{"compound": "Bi3SbTe6", "space_group": "R3m, rhombohedral", "system": "neutral Te vacancy (VTe), Te-rich limit", "method": "r2SCAN+rVV10", "defect formation energy [eV]": 1.68}